Simulation summary

formula & space group & functional & result \\
\hline
monoclinic CoNi$_3$Ag$_2$ & P2/m & EAM (force field) & unit cell volume 80.73 Å³; number of atoms in the cell 6 \\
monoclinic hafnium(IV) oxide & - & SevenNet-0 (machine-learned potential) & unit cell volume (Z = 4) 139.6 Å³ \\
Ge2RuNbO6 & R3 & rVV10 & unit cell volume (hexagonal axes) 431.1 Å³; number of formula units Z 3; volume per atom 14.37 Å³ \\
cubic Ba$_2$ZrTaO$_6$ & Fm$\bar{3}$m & r²SCAN & unit cell volume 571.2 Å³; number of atoms in the cell 40 \\
orthorhombic ordered Co$_2$Hf$_{0.5}$Zr$_{0.5}$Ni$_2$ & Cmmm & SevenNet-0 (machine-learned potential) & unit cell volume 266.4 Å³; number of atoms in the cell 20 \\
orthorhombic Pb$_2$SnS$_3$ & Immm & r²SCAN & unit cell volume (Z = 2) 311.8 Å³ \\
tetragonal CaLa$_5$Se$_8$ & I$\bar{4}$ & r2SCAN+rVV10 & unit cell volume (Z = 2) 738.4 Å³; volume per atom 26.37 Å³ \\
tetragonal sodium zinc antimonide (NaZnSb) & P4/nmm & HSEsol & unit cell volume (6 atoms) 143.1 Å³ \\
SrMnN2 & P21/c & r²SCAN & unit cell volume 230.9 Å³; number of formula units Z 4; volume per atom 14.43 Å³ \\
orthorhombic BaMg$_5$Pt$_2$ & Immm & PET-OMat-S (machine-learned potential) & unit cell volume (16 atoms) 383.8 Å³ \\
monoclinic Ta$_6$C$_5$ & C2/m & r²SCAN & unit cell volume 264.4 Å³; number of atoms in the cell 22; volume per atom 12.02 Å³ \\
CsNaHgTe2 & I-4m2 & GGA-PBEsol & unit cell volume 346.6 Å³; number of formula units Z 2; volume per atom 34.66 Å³ \\
monoclinic Li$_2$MgFeO$_4$ & P2/c & r2SCAN+U & unit cell volume 140.2 Å³; number of atoms in the cell 16; volume per atom 8.760 Å³ \\
Y4HfC5 & I4/m & GGA-PBEsol & unit cell volume 300.2 Å³; number of formula units Z 2 \\
orthorhombic AcAg$_2$BSe$_4$ & I222 & SevenNet-0 (machine-learned potential) & unit cell volume 373.8 Å³; number of formula units Z 2; volume per atom 23.36 Å³ \\
rhombohedral yttrium oxide bromide (YOBr) & R$\bar{3}$m & r2SCAN+D3(BJ) & unit cell volume (hexagonal axes, Z = 6) 375.2 Å³; volume per atom 20.84 Å³ \\
TaWCuAl5 & Pmm2 & r²SCAN & unit cell volume 118.9 Å³; number of atoms in the cell 8; volume per atom 14.86 Å³ \\
monoclinic Cu$_2$MgSiSe$_3$S & Cm & r²SCAN & unit cell volume 336.5 Å³; number of formula units Z 2; volume per atom 21.03 Å³ \\
orthorhombic RbTiCdAs$_2$ & Pmmn & r²SCAN & unit cell volume 550.8 Å³; number of atoms in the cell 20; volume per atom 27.54 Å³ \\
TaRuSi & P-6m2 & mBEEF & unit cell volume (3 atoms) 43.01 Å³ \\
Pd2Sn3 & P-3m1 & r²SCAN & unit cell volume (Z = 1) 107.6 Å³; volume per atom 21.52 Å³ \\
rhombohedral KNa$_2$Au$_3$SbP & R3m & r²SCAN & unit cell volume (hexagonal axes, 24 atoms) 599.9 Å³ \\
tetragonal KFeV$_2$O$_6$ & P4mm & PBE+U & unit cell volume 147.9 Å³; number of atoms in the cell 10 \\
Dion–Jacobson CsNdTa$_2$O$_7$ & P4/mmm & r²SCAN & unit cell volume 171.5 Å³; number of formula units Z 1 \\